First-principles data

Formula  Symmetry  Functional  Net moment [μB per atom]
Fe4CoSn  P4/mmm  r2SCAN  0.00